First-principles data

Formula	Symmetry	System	Method	Seebeck coefficient S at T = 900 K and doping concentration 1e+18 cm⁻³ [μV K⁻¹]	Seebeck coefficient S at T = 900 K and doping concentration 1e+19 cm⁻³ [μV K⁻¹]	Seebeck coefficient S at T = 900 K and doping concentration 1e+20 cm⁻³ [μV K⁻¹]	Seebeck coefficient S at T = 900 K and doping concentration 1e+21 cm⁻³ [μV K⁻¹]
Ba<sub>2</sub>LaAg<sub>5</sub>Se<sub>6</sub>	C2/m	CB electrons	HSE06 + spin-orbit coupling	-603	-405	-210	-61
NASICON NaZr<sub>2</sub>(PO<sub>4</sub>)<sub>3</sub>	-	hole carriers	HSE06 + spin-orbit coupling	729	531	333	140